Calculated properties

| formula | space group | method | exchange splitting of the conduction band minimum from G0W0 on top of HSE06 including spin-orbit coupling [eV] | E_g (HSE06+G0W0+SOC) [eV] | E(lowest empty d) − E_CBM (G₀W₀/HSE06 + SOC) [eV] |
|---|---|---|---|---|---|
| La4CoO8 | Cmmm | spin-polarised G0W0 from HSE06 (with r²SCAN+U's spin-orbit coupling added) | 0.44 | 2.77 | 0.00 |